{"compound": "feldspar-type Ga₂SrSi₂O₈", "method": "DFT-HSE06", "calculated min. direct gap [eV]": 5.90, "calculated Eg (with SOC) [eV]": 5.86}